Simulation summary

compound  symmetry  method  result
rhombohedral perovskite cesium germanium chloride  -  vdW-DF3-opt2  cell volume V (hexagonal axes, 15 atoms) 457.8 Å³
Cu₂P₂Se₇  C2/m  DFT (PBEsol)  unit cell volume (Z = 2) 502.2 Å³
Al₉Co₂Sr  P6/mmm  r2SCAN meta-GGA  volume of the unit cell 207.2 Å³; number of formula units Z 1
GaIn₂P₂As  Imm2  DFT (PBEsol)  volume of the conventional unit cell 292.7 Å³; number of atoms in the cell 12
TiW₄Nb₂Ta  R3̄m  GAM  volume of the unit cell (hexagonal axes, 24 atoms) 400.8 Å³
zinc tantalate  C2/m  MACE-MPA-0 (machine-learned potential)  volume of the conventional unit cell 228.2 Å³; number of atoms in the cell 18; volume per atom 12.68 Å³
TiU₂C₂  Cmcm  r2SCAN meta-GGA  cell volume V (Z = 4) 273.0 Å³
bcc Fe  Im-3m  r2SCAN meta-GGA  cell volume V 23.49 Å³; number of atoms in the cell 2; volume per atom 11.74 Å³
Cu₇MgS₆Se₂  P3m1  DFT (PBEsol)  conventional cell volume 291.1 Å³; number of atoms in the cell 16
SnGe₄C₇  P3m1  HISS  cell volume V (12 atoms) 137.3 Å³; volume per atom 11.45 Å³
ordered Sn₀.₁₂₅Si₀.₃₇₅Ge₀.₅  P3m1  DFT (PBEsol)  unit-cell volume (8 atoms) 184.4 Å³
SnMgBaK₃  P4/nmm  r2SCAN meta-GGA  unit-cell volume (12 atoms) 651.0 Å³
SrMg2AlGe  I4mm  DFT (PBEsol)  volume of the unit cell 717.2 Å³; number of formula units Z 6
Cu₂KPSe₄  P3₁21  r2SCAN+rVV10  volume of the unit cell (Z = 3) 549.4 Å³
GeSb6S10  R-3m  rev-vdW-DF2  conventional cell volume (hexagonal axes) 1212 Å³; number of formula units Z 3
InAg₂Ca  Fm3̄m  PET-OMAD-S (machine-learned potential)  unit-cell volume 331.0 Å³; number of formula units Z 4; volume per atom 20.69 Å³
Sc₂Se₂Te  R3m  DFT-LDA  volume of the conventional unit cell (hexagonal axes, 15 atoms) 361.1 Å³
HfOS  P213  DFT (PBEsol)  volume of the conventional unit cell (Z = 4) 178.4 Å³
AlTi₆Ge  P4/mmm  r2SCAN meta-GGA  cell volume 129.8 Å³; number of formula units Z 1; volume per atom 16.22 Å³
Ni₃CoSi₄  Pm  DFT (PBE)  unit cell volume (Z = 1) 96.87 Å³; volume per atom 12.11 Å³
TiMnTe8  P422  r2SCAN meta-GGA  unit-cell volume (Z = 1) 311.0 Å³
NiCuNaO₂  Pnma  PBE+U  volume of the unit cell 252.0 Å³; number of formula units Z 4
K  Im-3m  DFT (PBE)  volume of the conventional unit cell 128.2 Å³; number of atoms in the cell 2; volume per atom 64.08 Å³
ScGaO₃  Cm  DFT (PBE)  unit cell volume 242.1 Å³; number of atoms in the cell 20; volume per atom 12.10 Å³